Computed values

[r2SCAN] Sc4HfN4 [R-3m]: energy above hull = 47 meV/atom, cohesive energy = 6.53 eV/atom, states at Fermi level = 0.36 per eV per atom, unenhanced Sommerfeld coefficient = 7.65 mJ/(mol K²), density = 5.91 g/cm³, formation energy with spin-orbit coupling = -1.907 eV/atom